Computed values

r2SCAN predicts that V₆P₂N [#12] has a width of hyperbolic range of 0.00 eV and a mean interband ε2 from 800 to 2500 nm of 47.
r2SCAN predicts that Pa₂NHSe₂ [#72] has a net magnetic moment of 0.33 μB per atom.
r2SCAN gives CuInGa₂ [#63] a colour CIELAB (L*) of 93, a colour CIELAB (a*) of 0.00, a colour CIELAB (b*) of 1 and a colour CIELAB (C*) of 1.
r2SCAN predicts that Li₄Tm₃YSe₈ [#166] has a mean electron effective mass of 0.48 electron masses.
PBEsol predicts that Zr₃Sc₂Zn [#123] has a volume of 21.0 Å³ per atom.
r2SCAN predicts that Sc₄GaAlO [#63] has a field gradient Vzz (Ga) of -1.82 ×10²¹ V/m², a field gradient's asymmetry (Ga) of 0.01, a quadrupole coupling size (Ga) of 7.53 MHz, a highest NQR line (Ga) of 3.77 MHz, a field gradient Vzz (Al) of -0.47 ×10²¹ V/m² and a field gradient's asymmetry (Al) of 0.04.
PET-OMat-S (machine-learned potential) gives Fe4Al3 [I4/mmm] a lowest optical phonon at the zone centre (negative if imaginary) of 129.0 cm⁻¹.
PBEsol predicts that Ta₃Co₅ [#65] (pressurized to 4 GPa) has a volume of 12.5 Å³ per atom.